Calculated properties

r2SCAN+U gives rhombohedral MgCd2PuO6 [R3] a VBM offset between the two spin channels of 0.49 eV and an energy separation between the spin-up and spin-down conduction band minima of 0.76 eV.